{"formula": "Rb4RhAuC4", "sg": "P-3m1", "xc": "optB88-vdW", "cell volume V (Z = 1) [Å³]": 261.6, "volume per atom [Å³]": 26.16}
{"formula": "Al3S4", "sg": "C2/m", "xc": "DFT (PBEsol)", "unit-cell volume [Å³]": 242.8, "number of atoms in the cell": 14}
{"formula": "Cu6ZnO8", "sg": "Fm-3m", "xc": "SevenNet-l3i5 (machine-learned potential)", "volume of the unit cell [Å³]": 758.5, "number of formula units Z": 4, "volume per atom [Å³]": 12.64}
{"formula": "MgZn2O3", "sg": "Immm", "xc": "optB86b-vdW", "conventional cell volume [Å³]": 117.2, "number of atoms in the cell": 12}
{"formula": "magnesium monoxide (MgO)", "sg": "R3m, rhombohedral", "xc": "DFT (PBEsol)", "volume of the unit cell (hexagonal axes) [Å³]": 214.4, "number of formula units Z": 9}
{"formula": "CoRh2Pt", "sg": "I-4m2, tetragonal", "xc": "r2SCAN meta-GGA", "unit-cell volume (Z = 2) [Å³]": 109.1, "volume per atom [Å³]": 13.64}
{"formula": "ZrSnO4", "sg": "P21/c, monoclinic", "xc": "PET-OMAD-S (machine-learned potential)", "conventional cell volume [Å³]": 136.4, "number of formula units Z": 2}
{"formula": "Sc2RhPd", "sg": "P4/mmm, tetragonal", "xc": "DFT (PBEsol)", "unit cell volume (4 atoms) [Å³]": 67.17, "volume per atom [Å³]": 16.79}
{"formula": "HgZn2Cd2STe4", "sg": "P1, triclinic", "xc": "SevenNet-0 (machine-learned potential)", "volume of the unit cell (20 atoms) [Å³]": 628.1}
{"formula": "MgZn2Be3Te6", "sg": "C2, monoclinic", "xc": "r²SCAN+rVV10", "unit-cell volume (Z = 4) [Å³]": 1241}
{"formula": "W5CoRu5Pt", "sg": "Imm2, orthorhombic", "xc": "r²SCAN+rVV10", "conventional cell volume (24 atoms) [Å³]": 341.6}
{"formula": "CaZn3In", "sg": "Cmme, orthorhombic", "xc": "r2SCAN meta-GGA", "volume of the unit cell [Å³]": 407.8, "number of atoms in the cell": 20}